First-principles data

| Crystal | Symmetry | System | Method | First-inflection energy of the sulfur K absorption edge with a full 1s core hole [eV] | Energy of the first absorption maximum at the sulfur K edge in the full-core-hole (FCH) approximation [eV] | X-ray absorption cross section at the first maximum of the sulfur K edge in the full-core-hole approximation [Mb] | S K-edge XANES main peak position with a full core hole [eV] |
|---|---|---|---|---|---|---|---|
| AuCrS2 | P63/mmc | element: S, hole: whole | r2SCAN, with a whole hole | 2470.4 | 2472.7 | 0.119 | 2479.4 |